Computed values

According to r2SCAN, TaRu3 (P63/mmc, No. 194) has a unscreened plasma energy of free electrons of 5.14 eV, a least unscreened plasma energy over polarisations of 4.46 eV, a lowest plasmon of 11.41 eV, a plasmonic quality −ε1/ε2 at 633 nm of 0.06, a sunlight absorbed by an opaque piece of 34 % and a daylight through a 10 nm film of 12 %.
According to r2SCAN, Ti4Nb2In2C (I4/mmm, No. 139) has a unscreened plasma energy of free electrons of 2.80 eV, a least unscreened plasma energy over polarisations of 2.34 eV, a lowest plasmon of 14.91 eV, a sunlight absorbed by an opaque piece of 45 %, a daylight through a 10 nm film of 21 % and a width of hyperbolic range of 0.00 eV.
At the r2SCAN level, MgTa3Ru4 (Pmmm) shows a unscreened plasma energy of free electrons of 3.59 eV, a least unscreened plasma energy over polarisations of 2.73 eV, a lowest plasmon of 16.62 eV, a sunlight absorbed by an opaque piece of 46 %, a daylight through a 10 nm film of 16 % and a width of hyperbolic range of 0.00 eV.
At the r2SCAN level, TaCo2B2 (I4/mmm, No. 139) shows a unscreened plasma energy of free electrons of 5.52 eV, a least unscreened plasma energy over polarisations of 4.48 eV, a lowest plasmon of 21.77 eV, a plasmonic quality −ε1/ε2 at 633 nm of 0.08, a sunlight absorbed by an opaque piece of 40 % and a daylight through a 10 nm film of 23 %.
According to r2SCAN+rVV10, Ba2LaTe3 (P-3m1, No. 164) has a unscreened plasma energy of free electrons of 2.50 eV, a least unscreened plasma energy over polarisations of 1.38 eV, a lowest plasmon of 1.11 eV, an interband onset of 0.40 eV, a width of clear window above plasmon of 0.00 eV and a sunlight absorbed by an opaque piece of 75 %.
At the r2SCAN level, Sc6Zn5In (Immm, No. 71) shows a unscreened plasma energy of free electrons of 3.39 eV, a least unscreened plasma energy over polarisations of 3.17 eV, a lowest plasmon of 13.60 eV, a sunlight absorbed by an opaque piece of 48 %, a daylight through a 10 nm film of 28 % and a width of hyperbolic range of 0.00 eV.
According to r2SCAN, Ti2RhPd (P4/mmm, No. 123) has a unscreened plasma energy of free electrons of 4.11 eV, a least unscreened plasma energy over polarisations of 3.05 eV, a lowest plasmon of 11.03 eV, a plasmonic quality −ε1/ε2 at 633 nm of 0.25, a sunlight absorbed by an opaque piece of 39 % and a daylight through a 10 nm film of 27 %.
According to r2SCAN, FeIr3Al4 (I4/mmm, No. 139) has a unscreened plasma energy of free electrons of 5.32 eV, a least unscreened plasma energy over polarisations of 5.22 eV, a lowest plasmon of 23.78 eV, a sunlight absorbed by an opaque piece of 50 %, a daylight through a 10 nm film of 31 % and a width of hyperbolic range of 0.00 eV.
At the r2SCAN level, SrHfPt2 (P4/mmm, No. 123) shows a unscreened plasma energy of free electrons of 4.91 eV, a least unscreened plasma energy over polarisations of 3.98 eV, a lowest plasmon of 11.62 eV, a plasmonic quality −ε1/ε2 at 633 nm of 0.12, a sunlight absorbed by an opaque piece of 42 % and a daylight through a 10 nm film of 38 %.
At the r2SCAN level, VFe3 (Fm-3m, No. 225) shows a unscreened plasma energy of free electrons of 5.43 eV, a lowest plasmon of 15.31 eV, a sunlight absorbed by an opaque piece of 42 %, a daylight through a 10 nm film of 16 % and a mean interband ε2 from 800 to 2500 nm of 27.
At the r2SCAN level, W2RhIr (Pmmm) shows a unscreened plasma energy of free electrons of 6.95 eV, a least unscreened plasma energy over polarisations of 6.65 eV, a lowest plasmon of 14.28 eV, a sunlight absorbed by an opaque piece of 37 %, a daylight through a 10 nm film of 11 % and a width of hyperbolic range of 0.00 eV.
According to r2SCAN, NiAuZn2 (P4/mmm, No. 123) has a unscreened plasma energy of free electrons of 7.41 eV, a least unscreened plasma energy over polarisations of 7.35 eV, a lowest plasmon of 12.64 eV, a plasmonic quality −ε1/ε2 at 633 nm of 0.98, a sunlight absorbed by an opaque piece of 29 % and a daylight through a 10 nm film of 45 %.
According to r2SCAN, LaNiIn4 (Cmcm, No. 63) has a unscreened plasma energy of free electrons of 4.10 eV, a least unscreened plasma energy over polarisations of 3.21 eV, a lowest plasmon of 12.08 eV, a plasmonic quality −ε1/ε2 at 633 nm of 0.30, a sunlight absorbed by an opaque piece of 36 % and a daylight through a 10 nm film of 21 %.
At the r2SCAN level, PtSbSe (P3m1, No. 156) shows a unscreened plasma energy of free electrons of 5.55 eV, a least unscreened plasma energy over polarisations of 4.89 eV, a lowest plasmon of 19.29 eV, an interband onset of 0.41 eV, a sunlight absorbed by an opaque piece of 39 % and a daylight through a 10 nm film of 15 %.
According to r2SCAN, CaCu6Zn6 (Immm, No. 71) has a unscreened plasma energy of free electrons of 5.64 eV, a least unscreened plasma energy over polarisations of 5.28 eV, a lowest plasmon of 11.61 eV, a plasmonic quality −ε1/ε2 at 633 nm of 1.9, a sunlight absorbed by an opaque piece of 19 % and a daylight through a 10 nm film of 31 %.
According to r2SCAN, Y2ThSi4 (Immm, No. 71) has a unscreened plasma energy of free electrons of 3.65 eV, a least unscreened plasma energy over polarisations of 2.89 eV, a lowest plasmon of 15.35 eV, a plasmonic quality −ε1/ε2 at 633 nm of 0.22, a sunlight absorbed by an opaque piece of 44 % and a daylight through a 10 nm film of 30 %.